DFT results

Q: What does PET-OMAD-S (machine-learned potential) give for MoP (P-6m2)?
A: The volume of the unit cell is 28.15 Å³ and the number of formula units Z is 1.

Task: estimate the LDA result for W3Ru2C2N3 (P-6m2).
Answer: unit-cell volume 98.80 Å³, number of formula units Z 1 and volume per atom 9.880 Å³

Q: What does PET-OMAD-S (machine-learned potential) give for beta1-ZnPd?
A: The conventional cell volume (Z = 1) is 27.41 Å³.

Task: estimate the MS2 result for L21 AlFe2Ta.
Answer: unit cell volume 202.0 Å³, number of atoms in the cell 16 and volume per atom 12.62 Å³

Q: What does r2SCAN+U+rVV10 give for Fe2YBr8 (Cm)?
A: The cell volume (Z = 2) is 699.4 Å³.

Task: estimate the PBEsol result for MoIr2 (Cmcm).
Answer: conventional cell volume (12 atoms) 171.9 Å³

Q: What does rSCAN give for MgBaSi (Pnma)?
A: The conventional cell volume (Z = 4) is 335.9 Å³.

Task: estimate the r2SCAN+rVV10 result for Zn4CdSe4S (I-4).
Answer: unit-cell volume 456.0 Å³, number of formula units Z 2 and volume per atom 22.80 Å³

Q: What does PBEsol give for Ti4Ag (I4/mmm)?
A: The volume of the unit cell (10 atoms) is 165.7 Å³.

Q: What does r2SCAN give for OsGa7Cu8O16 (P1)?
A: The conventional cell volume (32 atoms) is 372.5 Å³ and the volume per atom is 11.64 Å³.

Task: estimate the OFR2 result for Ga4AsSb3 (Pmm2).
Answer: unit-cell volume (8 atoms) 212.4 Å³

Q: What does r2SCAN give for AuCu3-type In3Y (Pm-3m)?
A: The volume of the unit cell (Z = 1) is 98.20 Å³ and the volume per atom is 24.55 Å³.